1. CaErF6Na (space group P3, trigonal), element: Na, temperature: 600, vacancies: 2: PET-OMat corrected by r2SCAN, by classical dynamics (remark: perhaps an upper limit) log₁₀ D_tr of Na (or upper bound) at 600 K for a vacancy fraction of 2% on its sublattice (classical MD, DFT-corrected potential) -5.56 cm²/s